DFT results

Within DFT-r2SCAN, La2Rh4Sb3As [P-4m2] is found to have a cell volume of 210.8 Å³ and a number of formula units Z of 1.
Within DFT-r2SCAN, SrLa14Y intermetallic [P4/mmm] is found to have a cell volume of 624.0 Å³ and a number of formula units Z of 1.
cesium lithium iron chloride (Cs2LiFeCl6) [Fm-3m] was studied in DFT-r2SCAN (remark: not the ground state), where its cell volume equals 1045 Å³ and its number of formula units Z equals 4.
Within r2SCAN+rVV10, Si7C7H [P-3m1] is found to have a cell volume (30 atoms) of 307.8 Å³ and a volume per atom of 10.26 Å³.
aluminum nitride (AlN) [P63/mmc] was studied in DFT-PBEsol, where its cell volume (Z = 2) equals 33.81 Å³.
Within DFT-PBEsol, B2 VRu [Pm-3m] is found to have a cell volume of 26.19 Å³, a number of formula units Z of 1 and a volume per atom of 13.10 Å³.
Within PET-OMat-S+D3(BJ) (machine-learned potential), copper gallium iodide (CuGaI4) [C2/m] is found to have a cell volume (12 atoms) of 359.6 Å³.
Within DFT-r2SCAN, Li2AgCdC8 [P-6m2] is found to have a cell volume of 147.5 Å³ and a number of formula units Z of 1.
TaNbSn intermetallic [I4mm] was studied in DFT-r2SCAN, where its cell volume equals 114.3 Å³, its number of atoms in the cell equals 6 and its volume per atom equals 19.05 Å³.
C14 ScMn2 was studied in r2SCAN+D3, where its cell volume equals 196.2 Å³ and its number of atoms in the cell equals 12.
Co3SiTe4 [I-42m] was studied in DFT-PBEsol, where its cell volume equals 366.2 Å³, its number of atoms in the cell equals 16 and its volume per atom equals 22.89 Å³.
scandium lead selenide (Sc3PbSe4) [Pm-3m] was studied in DFT-PBEsol, where its cell volume (8 atoms) equals 176.2 Å³ and its volume per atom equals 22.02 Å³.
Within DFT-r2SCAN, NaAgCl2 [R-3m] is found to have a cell volume (hexagonal axes) of 259.4 Å³ and a number of atoms in the cell of 12.
Within EAM (force field), Mg2Cu3Ag intermetallic [R-3m] is found to have a cell volume (hexagonal axes, 18 atoms) of 294.4 Å³.
antiperovskite Ba3SnO was studied in rMS-RPBEl, where its cell volume equals 166.8 Å³, its number of formula units Z equals 1 and its volume per atom equals 33.36 Å³.
Within DFT-r2SCAN, Pd8AuSn2 intermetallic [Immm] is found to have a cell volume of 364.9 Å³, a number of atoms in the cell of 22 and a volume per atom of 16.58 Å³.
Within DFT-r2SCAN, YGa2 intermetallic [P6/mmm] is found to have a cell volume of 62.73 Å³ and a number of atoms in the cell of 3.
Au2AsPSe8 [P-4] was studied in TM (remark: doubtful: it relaxed to a cell whose proportions differ from the given one's by over 8%), where its cell volume equals 287.8 Å³ and its number of atoms in the cell equals 12.
Within SevenNet-l3i5 (machine-learned potential), Ag2CuSn [Pmm2] is found to have a cell volume of 143.3 Å³, a number of formula units Z of 2 and a volume per atom of 17.92 Å³.
Within DFT-HSE06, AgAsO2 [C2] is found to have a cell volume (16 atoms) of 276.0 Å³.
Within r2SCAN+rVV10, Ba2O(O2) [C2/m] is found to have a cell volume of 182.4 Å³, a number of formula units Z of 2 and a volume per atom of 18.24 Å³.
Within DFT-PBEsol, Cd6Zn2SSe7 [P3m1] is found to have a cell volume of 419.3 Å³, a number of formula units Z of 1 and a volume per atom of 26.21 Å³.
platinum bismuth selenide (Pt3Bi2Se2) [I213] was studied in DFT-r2SCAN, where its cell volume (Z = 4) equals 637.6 Å³ and its volume per atom equals 22.77 Å³.
TiSiO4 [I41/a] was studied in DFT-r2SCAN, where its cell volume (24 atoms) equals 212.6 Å³ and its volume per atom equals 8.860 Å³.
Sn2PtS6 [C2/m] was studied in MACE-MPA-0+D3(BJ) (machine-learned potential), where its cell volume equals 378.8 Å³ and its number of formula units Z equals 2.
titanium aluminum tantalum carbide (TiAlTa2C4) [P2/m] was studied in DFT-r2SCAN, where its cell volume (8 atoms) equals 84.24 Å³.
Ga3Sb2As [P3m1] was studied in PET-MAD-S 1.6 (machine-learned potential), where its cell volume (6 atoms) equals 161.2 Å³.
Within HSE12, iron iridium silicide (Fe6IrSi) [R-3m] is found to have a cell volume (hexagonal axes, 24 atoms) of 306.6 Å³.
pyrite CoS2 was studied in vdW-DF-cx, where its cell volume (Z = 4) equals 160.6 Å³ and its volume per atom equals 13.38 Å³.
Within PET-OMat-S (machine-learned potential), GaAlP2 [P3m1] is found to have a cell volume (4 atoms) of 83.59 Å³ and a volume per atom of 20.90 Å³.
Within DFT-HSE06, calcium tin selenide (CaSnSe2) [R-3m] is found to have a cell volume (hexagonal axes) of 325.9 Å³ and a number of formula units Z of 3.
CdGe3I8 [R-3m] was studied in r2SCAN+rVV10, where its cell volume (hexagonal axes) equals 1288 Å³ and its number of atoms in the cell equals 36.